Simulation summary

r²SCAN+rVV10 predicts that SrRh3Zn2 [P6/mmm, hexagonal] has a net spin moment of 0.00 μ_B/atom.

r²SCAN with spin–orbit coupling predicts that Hf6FeGa2 [P-62m] has a m_orb(Fe) for M ∥ [210] of 0.022 Bohr magnetons.

r²SCAN+rVV10 predicts that CuSc6I10 [P-1] has a formation energy of -1.18 eV/atom.

PBEsol predicts that Ru2NiPtO8 [Immm, orthorhombic] (in the unit cell of Ru2PdPtO8) (remark: doubtful) has a density of states within about 0.4 eV of the Fermi energy of 0.571 states/eV per atom and a largest atomic spin magnetic moment of 1.163 Bohr magnetons.

r²SCAN predicts that Rh8AuB5 [C2/m, monoclinic] has an unscreened free-electron (Drude) plasma energy of 4.61 eV, a minimum Drude plasma frequency over polarization directions of 3.95 eV, a first (lowest) plasmon energy of 19.47 eV, a localised surface plasmon Q factor (−ε_1/ε_2) for 633 nm light of 0.23, a fraction of incident sunlight absorbed by an opaque specimen of 40 % and a visible light transmittance of a 10 nm film of 31 %.

HSE06 gives KCu2AsS3 [P-1, triclinic] a computed VBM–CBM gap of 2.16 eV.

HSEsol gives HfAuAl [F-43m, cubic] a computed VBM–CBM gap of 0.96 eV.

r²SCAN+rVV10 with HSE06 band edges predicts that a calcium oxide (100)/orthorhombic perovskite barium titanate (010) stack has a barrier height for holes going from CaO to BaTiO3 of 1.32 eV and a barrier height for electrons going from BaTiO3 to CaO of 3.11 eV.

r²SCAN predicts that V6BP2 [P-62m, hexagonal] has an average Bader volume of V of 10.1 Å^3, an average Bader volume of B of 11.2 Å^3 and an average Bader volume of P of 17.3 Å^3.

r²SCAN gives HfTi2 [P6/mmm, hexagonal] a Hf 5d contribution to N(E_F) in states per eV per Hf atom of 0.34 and a Ti 3d contribution to N(E_F) in states per eV per Ti atom of 0.56.

PBEsol with spin–orbit coupling predicts that ScRhIrSi2 [I-4m2, tetragonal] has a phonon energy at which the cumulative resistivity at 77 K reaches 50% of its total of 17 meV.

r²SCAN+rVV10 predicts that InAl3Te4 [P63mc] (at 300 K) has a single-grain lattice thermal conductivity κ_l (a axis, 100 nm grain) of 7.8 W/(m K), a b-axis κ_ph within one 100 nm crystallite of 7.8 W/(m K) and a single-grain lattice thermal conductivity κ_l (c axis, 100 nm grain) of 0.24 W/(m K).